CaSc4B4ON2 (P3m1) was studied in r2SCAN, where its volume of the unit cell equals 266.2 Å³ and its number of atoms in the cell equals 24.

HfGa4 (P4/nmm) was studied in PBE, where its volume of the unit cell (10 atoms) equals 177.8 Å³.

Within LDA, A15 Zr3Au (Pm-3n) is found to have a volume of the unit cell of 157.2 Å³ and a number of formula units Z of 2.

Within PBEsol, Fe3CoMnNi (P4mm) (remark: doubtful) is found to have a volume of the unit cell of 62.96 Å³ and a number of atoms in the cell of 6.